Simulation summary

1. BrI (Cmcm, #63): HSE06+D3(BJ) (remark: doubtful: it relaxed to a cell whose proportions differ from the given one's by over 8%) volume of the conventional unit cell 285.4 Å³, number of formula units Z 4
2. Al₃PtMgCa₂Ge₂ (Amm2, #38): DFT (r2SCAN) unit cell volume (18 atoms) 346.3 Å³, volume per atom 19.24 Å³
3. PtCoSi (Pm): MACE-MPA-0 (machine-learned potential) unit cell volume 116.9 Å³, number of formula units Z 3
4. Sc8SnBi3 (I4mm): MACE-MPA-0 (machine-learned potential) volume of the unit cell (Z = 2) 588.2 Å³, volume per atom 24.51 Å³
5. KBi2NbO6 (R3): DFT (LDA) volume of the conventional unit cell (hexagonal axes) 450.1 Å³, number of atoms in the cell 30
6. CoCs₂Se₂F (P3̄m1, #164): DFT (r2SCAN) cell volume (6 atoms) 146.5 Å³
7. Ga₂Mg₃O₆ (R3m, #160): DFT (r2SCAN) volume of the unit cell (hexagonal axes) 364.2 Å³, number of atoms in the cell 33
8. Cs5RbI6 (P2/m): DFT-PBE unit cell volume (Z = 1) 599.5 Å³, volume per atom 49.96 Å³
9. Ga₂InPAs₂ (Cm, #8): PET-OMAD-S (machine-learned potential) unit cell volume (12 atoms) 281.8 Å³, volume per atom 23.48 Å³
10. Ge₇Sn₃ (Imm2, #44): PET-OMat-S (machine-learned potential) cell volume 549.5 Å³, number of formula units Z 2
11. HfZrGe2As2 (P4mm): HSE12s unit-cell volume 111.1 Å³, number of formula units Z 1
12. Al₄SbPAs₂ (Pm, #6): DFT (r2SCAN) volume of the unit cell 190.4 Å³, number of formula units Z 1